DFT results

With r²SCAN, we obtain for trigonal Ga2Cu3NiHf2 (P3m1) a volume of the conventional unit cell of 116.9 Å³ and a number of formula units Z of 1. With PBEsol, we obtain for monoclinic Be4KAs2P (C2/m) (remark: doubtful: it relaxed to a cell whose proportions differ from the given one's by over 8%) a volume of the conventional unit cell of 260.6 Å³ and a number of formula units Z of 2. Calculations on rhombohedral Cd4HgTe5 (R3m) with HSE06+D3 yield a volume of the conventional unit cell (hexagonal axes) of 1005 Å³ and a number of formula units Z of 3. Calculations on NbMoSe4 (P-6m2) with PBE+D3(BJ) yield a volume of the conventional unit cell of 122.3 Å³ and a number of formula units Z of 1. Calculations on zinc-blende ZnSe (F-43m) with PET-OMat-S (machine-learned potential) yield a volume of the conventional unit cell (Z = 4) of 189.1 Å³. With PBE, we obtain for orthorhombic barium disilicate (Cmc21) a volume of the conventional unit cell of 527.7 Å³ and a number of formula units Z of 4. With r²SCAN, we obtain for NbRu2 (I4/mmm) a volume of the conventional unit cell of 90.81 Å³ and a number of atoms in the cell of 6. With rigid-ion Morse (force field), we obtain for cubic Sn4SrBa3O12 (Im-3m) a volume of the conventional unit cell of 555.8 Å³, a number of formula units Z of 2 and a volume per atom of 13.90 Å³. With r²SCAN, we obtain for Ti2MoB2 (P4/mbm) a volume of the conventional unit cell of 114.5 Å³ and a number of formula units Z of 2. With r2SCAN+rVV10, we obtain for monoclinic C10H8N2O4 (P21) a volume of the conventional unit cell (48 atoms) of 445.0 Å³ and a volume per atom of 9.270 Å³. With r2SCAN+rVV10, we obtain for tetragonal Zr2TiSi2 (P4/mbm) a volume of the conventional unit cell of 176.0 Å³ and a number of formula units Z of 2. With r²SCAN, we obtain for tetragonal SnTi2PbBa4O12 (P4/mmm) a volume of the conventional unit cell of 275.4 Å³ and a number of formula units Z of 1.